Calculated properties

When HfSbS (C2/m, no. 12) is calculated with r²SCAN, the PDOS(EF) of hafnium 5d orbitals per eV per atom of Hf is 0.41, the PDOS(EF) of antimony 5s orbitals per eV per atom of Sb is 0.044, the PDOS(EF) of antimony 5p orbitals per eV per atom of Sb is 0.31 and the PDOS(EF) of sulfur 3p orbitals per eV per atom of S is 0.079.